Simulation summary

Task: estimate the HSE06 + spin-orbit coupling result for electrons in ZrGeSe3S (Cmc21).
Answer: maximum S²σ/τ at 300 K 12 ×10¹⁰ W/(m K² s), maximum S²σ/τ at 600 K 27 ×10¹⁰ W/(m K² s) and maximum S²σ/τ at 900 K 36 ×10¹⁰ W/(m K² s)

Q: What does HSE06 + spin-orbit coupling give for n-type carriers in C40 chromium disilicide (#180)?
A: The maximum S²σ/τ at 300 K is 13 ×10¹⁰ W/(m K² s), the maximum S²σ/τ at 600 K is 32 ×10¹⁰ W/(m K² s) and the maximum S²σ/τ at 900 K is 47 ×10¹⁰ W/(m K² s).

Task: estimate the HSE06 + spin-orbit coupling result for n-type carriers in Sn₂ZrO₆ (#162).
Answer: peak thermoelectric power factor per relaxation time at 300 K for a thermopower magnitude of 100 μV/K or more 2.5 ×10¹⁰ W/(m K² s)

Q: What does r2SCAN + spin-orbit coupling give for holes in calcium magnesium orthosilicate olivine?
A: The maximum S²σ/τ at 300 K is 14 ×10¹⁰ W/(m K² s), the maximum S²σ/τ at 600 K is 23 ×10¹⁰ W/(m K² s) and the maximum S²σ/τ at 900 K is 25 ×10¹⁰ W/(m K² s).

Task: estimate the HSE06 + spin-orbit coupling result for holes in Ca₃SiN₃F (#15).
Answer: maximum S²σ/τ at 600 K 11 ×10¹⁰ W/(m K² s) and maximum S²σ/τ at 900 K 13 ×10¹⁰ W/(m K² s)

Q: What does r2SCAN + spin-orbit coupling give for holes in DyO₂H₂Cl (#11)?
A: The maximum S²σ/τ at 300 K is 8.0 ×10¹⁰ W/(m K² s), the maximum S²σ/τ at 600 K is 25 ×10¹⁰ W/(m K² s) and the maximum S²σ/τ at 900 K is 38 ×10¹⁰ W/(m K² s).

Q: What does HSE06 + spin-orbit coupling give for holes in Ag₂La₂O₂SeS (#99)?
A: The peak thermoelectric power factor per relaxation time at 300 K for a thermopower magnitude of 100 μV/K or more is 5.8 ×10¹⁰ W/(m K² s).

Q: What does HSE06 + spin-orbit coupling give for n-type carriers in SnCuBiS₄ (#74)?
A: The maximum S²σ/τ at 300 K is 3.3 ×10¹⁰ W/(m K² s), the maximum S²σ/τ at 600 K is 11 ×10¹⁰ W/(m K² s) and the maximum S²σ/τ at 900 K is 22 ×10¹⁰ W/(m K² s).

Q: What does HSE06 + spin-orbit coupling give for n-type carriers in AlSrSi₅O₂N₇ (#1)?
A: The maximum S²σ/τ at 300 K is 2.8 ×10¹⁰ W/(m K² s), the maximum S²σ/τ at 600 K is 7.7 ×10¹⁰ W/(m K² s) and the maximum S²σ/τ at 900 K is 14 ×10¹⁰ W/(m K² s).

Task: estimate the HSE06 + spin-orbit coupling result for n-type carriers in In₂Se₅ (#9).
Answer: peak thermoelectric power factor per relaxation time at 300 K for a thermopower magnitude of 100 μV/K or more 2.4 ×10¹⁰ W/(m K² s), peak thermoelectric power factor per relaxation time at 600 K for a thermopower magnitude of 100 μV/K or more 6.9 ×10¹⁰ W/(m K² s) and peak thermoelectric power factor per relaxation time at 900 K for a thermopower magnitude of 100 μV/K or more 17 ×10¹⁰ W/(m K² s)

Task: estimate the HSE06 result for holes in B1 neodymium antimonide.
Answer: maximum S²σ/τ at 300 K 0.53 ×10¹⁰ W/(m K² s), maximum S²σ/τ at 600 K 2.3 ×10¹⁰ W/(m K² s) and maximum S²σ/τ at 900 K 5.5 ×10¹⁰ W/(m K² s)

Task: estimate the r2SCAN + spin-orbit coupling result for holes in InCd₂AgS₄ (#121) (remark: The undoped crystal's own electrons and holes change the coefficient by 10 μV/K or more up to 10¹⁸ per cm³ at 900 K, and the second set's often at heavier doping and lower temperature too. Those values hang on the gap, and on giving electrons and holes the same relaxation time. r2SCAN usually makes a gap too narrow. HSE06 gives these bands a gap of 1.77 eV).
Answer: maximum S²σ/τ at 300 K 14 ×10¹⁰ W/(m K² s), maximum S²σ/τ at 600 K 37 ×10¹⁰ W/(m K² s) and maximum S²σ/τ at 900 K 53 ×10¹⁰ W/(m K² s)